TmMn2Ge2 (space group I4/mmm, tetragonal) | DFT-r2SCAN (remark: doubtful) | conventional cell volume (Z = 2) 184.8 Å³ | volume per atom 18.48 Å³
Al2PAs (space group Cm, monoclinic) | SevenNet-0 (machine-learned potential) | cell volume 353.5 Å³ | number of formula units Z 4
ScGe2SbTe5 (space group P3m1) | rVV10 | cell volume 274.6 Å³ | number of formula units Z 1
AgZnGaTe3 (space group Cm) | DFT-r2SCAN | unit cell volume (Z = 2) 360.2 Å³ | volume per atom 30.02 Å³